Simulation summary

At the r2SCAN+rVV10 shifted to the HSE06 gap level, C11H16Cl4 [P21] shows a refractive index at 589 nm for light polarized at 22° to a of 1.68, a b-axis refractive index at 589 nm of 1.71 and a principal index of refraction at λ = 589 nm with vibration direction 16° from c of 1.72.

At the r2SCAN level, AlSi$_{3}$Y$_{4}$ [Pmm2] shows an Y-4d N(E$_{F}$) per eV per Y atom of 0.88, an Al-3p N(E$_{F}$) per eV per Al atom of 0.30 and a Si-3p N(E$_{F}$) per eV per Si atom of 0.16.

At the r2SCAN+rVV10 level, Cd$_{2}$PbRb$_{2}$Se$_{4}$ [C2/m] shows a formation enthalpy of -1.0 eV atom⁻¹.

According to r2SCAN+rVV10, 1T-VS2 [P-3m1] has a sliding barrier ΔE$_{slide}$ of 3.08 meV Å⁻² and an interlayer sliding barrier (at the harder gap if there are two) of 3.08 meV Å⁻².

According to HSE06, ordered Hf$_{1.5}$Zr$_{0.5}$NS [P3m1] (in the Hf$_{3}$ZrC$_{2}$S$_{2}$ lattice) has an electronic DOS in a window of about ±0.2 eV centered on the Fermi energy of 0.358 states/eV per atom.

At the r2SCAN+rVV10 level, the Cu (111)–VN (001) interface shows an ideal work of separation (W$_{sep}$) of 1.78 J/m2, a work of adhesion (capped at twice the metal surface energy) of 1.78 J/m2, a wetting angle of 92 ° and an interfacial spacing d of 2.22 angstrom.

According to r2SCAN, YGeSe [I4/mmm] has a lightness (L*) of 72, an a* value of 5, a yellowness (b*) of 13 and a C*$_{ab}$ of 14.

According to r2SCAN, against HSE06's band edges, substitutional Sb on the Sn site in AsBePSn [Cc] has a donor depth below E$_{c}$ of 0.23 eV, a depth of the defect's deepest level from the nearer band edge of 0.23 eV, a defect emission peak energy of 1.08 eV and a classical carrier capture barrier ΔE$_{b}$ of 3.21 eV.